First-principles data

Compound & Space group & Theory & Result \\
\hline
Ta$_{4}$NbVN$_{6}$ & P$\bar{6}$ & rMS-RPBEl & unit-cell volume 133.2 Å³; number of formula units Z 1; volume per atom 11.10 Å³ \\
Ni$_{2}$Pd$_{4}$In & Cmmm & DFT-PBEsol & unit-cell volume (28 atoms) 392.8 Å³ \\
RuFe$_{3}$C$_{4}$ & R3 & PET-OMat-S (machine-learned potential) & unit-cell volume (hexagonal axes) 213.1 Å³; number of formula units Z 3 \\
Ti2TaSb & P4/mmm & DFT (LDA) & unit-cell volume 68.50 Å³; number of atoms in the cell 4; volume per atom 17.13 Å³ \\
MgSi8C8 & P-6m2 & DFT-PBEsol & unit-cell volume (Z = 2) 360.4 Å³; volume per atom 10.60 Å³ \\
LuAuSn & P6$_{3}$mc & DFT-PBEsol & unit-cell volume (Z = 2) 132.0 Å³ \\
Ba$_{7}$Sr$_{6}$Hg(O$_{2}$)$_{14}$ & P$\bar{1}$ & DFT-r2SCAN & unit-cell volume 661.9 Å³; number of formula units Z 1 \\
Rb$_{2}$Pt$_{3}$S$_{4}$ & Fmmm & DFT (LDA) & unit-cell volume (Z = 4) 834.9 Å³ \\
LaScO3 & P63/mmc & DFT-r2SCAN & unit-cell volume 150.8 Å³; number of atoms in the cell 10 \\
ScZr3Co4 & Im-3m & DFT-r2SCAN & unit-cell volume 260.6 Å³; number of atoms in the cell 16; volume per atom 16.29 Å³ \\
Rb$_{2}$KTlBr$_{4}$ & P2/m & DFT (LDA) & unit-cell volume 278.7 Å³; number of formula units Z 1 \\
CuSe & P42/mmc & DFT (LDA) & unit-cell volume (Z = 2) 80.55 Å³ \\
lead(IV) sulfide & Pa$\bar{3}$ & DFT-PBEsol & unit-cell volume 321.4 Å³; number of formula units Z 4 \\
CsRbAl2S4 & C2 & optB88-vdW & unit-cell volume (16 atoms) 463.3 Å³ \\
Pb4Te3S & R-3m & r2SCAN+rVV10 & unit-cell volume (hexagonal axes) 767.8 Å³; number of formula units Z 3 \\
SnGe & Pmma & DFT-r2SCAN & unit-cell volume (4 atoms) 115.4 Å³ \\
Hg3Se2Te & P3m1 & PBEsol+U+D4 & unit-cell volume 180.2 Å³; number of formula units Z 1 \\
SiGe & Imm2 & SevenNet-l3i5 (machine-learned potential) & unit-cell volume 263.3 Å³; number of atoms in the cell 12; volume per atom 21.94 Å³ \\
cadmium diphosphide & I4$_{1}$22 & DFT-PBEsol & unit-cell volume 259.1 Å³; number of formula units Z 4; volume per atom 21.59 Å³ \\
Co$_{3}$CuGa$_{4}$ & P4/mmm & r2SCAN+rVV10 & unit-cell volume (Z = 1) 95.20 Å³ \\
Hf$_{2}$CN & C2 & PET-OMAD-S (machine-learned potential) & unit-cell volume 283.4 Å³; number of formula units Z 6 \\
K$_{3}$NbSe$_{4}$ & Pnma & r2SCAN+rVV10 & unit-cell volume (32 atoms) 1020 Å³; volume per atom 31.87 Å³ \\
Li$_{2}$RhPb & F$\bar{4}$3m & r2SCAN+rVV10 & unit-cell volume 255.0 Å³; number of formula units Z 4 \\
MgBeSi$_{2}$As$_{4}$ & I$\bar{4}$ & PET-OMAD-S (machine-learned potential) & unit-cell volume (Z = 2) 336.9 Å³ \\